Calculated properties

formula, space group, functional, result
NaBi(CO3)2, Pmc21, r²SCAN, effective mass of electrons 1.20 m₀
NaTiF4, Pbcn, r²SCAN+U, Néel temperature TN 9.6 K; magnetic transition temperature from mean-field theory (MFT) 22 K; θCW -21 K; energy span of the magnon dispersion 11 meV; maximum magnon velocity v_max 5.0 km s⁻¹; min. magnon speed 0.10 km s⁻¹